strontium manganese trioxide (P63/mmc, No. 194) by r2SCAN+U => cell volume (10 atoms) 123.5 Å³, volume per atom 12.35 Å³
Ga4InP2As3 (Imm2, No. 44) by DFT-PBEsol => cell volume 451.3 Å³, number of formula units Z 2
GdAg7HgSn3Te4Se8 (P1) by r2SCAN+rVV10 => cell volume 688.6 Å³, number of formula units Z 1
VAl2O4 (Imma, No. 74) by DFT-HSE06 => cell volume (28 atoms) 267.1 Å³
Ga3ScC3 (P63/mmc, No. 194) by DFT-PBE => cell volume (14 atoms) 172.6 Å³
HfGeSiN4 (Cm, No. 8) by DFT-PBE => cell volume (Z = 4) 318.9 Å³
YUAsTe2 (Cmcm) by DFT-r2SCAN => cell volume (Z = 4) 596.4 Å³
Ga3In5Zn4S16 (R-3m, No. 166) by DFT-r2SCAN => cell volume (hexagonal axes) 1716 Å³, number of formula units Z 3, volume per atom 20.43 Å³
Co3Fe5V8Ta8 (P422, No. 89) by DFT-PBEsol => cell volume (Z = 1) 331.5 Å³
stannite ZnAg2SiSe4 (I-42m, No. 121) by optPBE-vdW => cell volume (Z = 2) 404.7 Å³
SmGa2 (P6/mmm) by DFT-PBEsol => cell volume (Z = 1) 63.06 Å³
YFO (Pm-3m, No. 221) by PBE+U (remark: doubtful) => cell volume (5 atoms) 57.96 Å³
NbWPt2Te8 (Pmm2) by rev-vdW-DF2 => cell volume 308.8 Å³, number of atoms in the cell 12
Al4Ni3YO12 (Im-3, No. 204) by PBE+U => cell volume 369.6 Å³, number of formula units Z 2
CuMg4Sc5 (P4/mmm, No. 123) by DFT-r2SCAN => cell volume (10 atoms) 219.8 Å³, volume per atom 21.98 Å³
SnHfS2Te2 (P3m1, No. 156) by rev-vdW-DF2 => cell volume 166.3 Å³, number of atoms in the cell 6
Ta3HfC2 (C2/m, No. 12) by PET-MAD-S 1.6 (machine-learned potential) => cell volume (Z = 4) 342.8 Å³
AgAu3 (Pmm2, No. 25) by MACE-MPA-0 (machine-learned potential) => cell volume 72.13 Å³, number of atoms in the cell 4
Sn2HfSiO8 (Cmmm, No. 65) by DFT-PBE => cell volume 277.4 Å³, number of formula units Z 2
AgBi2S3F (P21/m) by DFT-r2SCAN => cell volume 305.6 Å³, number of formula units Z 2
half-Heusler PdScSb by SevenNet-l3i5+D3(BJ) (machine-learned potential) => cell volume (Z = 4) 249.2 Å³
2H-TaLiS2 by DFT-r2SCAN => cell volume 125.3 Å³, number of formula units Z 2, volume per atom 15.66 Å³
zinc-blende TiC (F-43m) by PET-OMAD-S (machine-learned potential) => cell volume (Z = 4) 102.9 Å³
PbZrBa2O6 (P4/mmm, No. 123) by DFT-PBEsol => cell volume 153.1 Å³, number of atoms in the cell 10, volume per atom 15.31 Å³
AgCa2Ge3 (Fmmm, No. 69) by DFT-r2SCAN => cell volume 1092 Å³, number of formula units Z 8, volume per atom 22.76 Å³
Al4AsSb3 (Amm2, No. 38) by PET-OMAD-S (machine-learned potential) => cell volume 440.0 Å³, number of formula units Z 2
CuAu-I ordered GaInAs2 (P-4m2, No. 115) by vdW-DF-cx => cell volume 102.1 Å³, number of formula units Z 1, volume per atom 25.52 Å³
TaBiF6 (C2/m, No. 12) by r2SCAN+rVV10 => cell volume 508.8 Å³, number of formula units Z 4, volume per atom 15.90 Å³
GaAg4La (F-43m, No. 216) by DFT-r2SCAN => cell volume 492.5 Å³, number of formula units Z 4
Ti4CN3 (R-3m, No. 166) by r2SCAN+rVV10 => cell volume (hexagonal axes, 24 atoms) 230.2 Å³, volume per atom 9.590 Å³
TlZnMoO5H (Pnma, No. 62) by r2SCAN+rVV10 => cell volume 479.2 Å³, number of atoms in the cell 36
Cu3PdMg2 (R-3m, No. 166) by MACE-MPA-0 (machine-learned potential) => cell volume (hexagonal axes) 273.8 Å³, number of formula units Z 3, volume per atom 15.21 Å³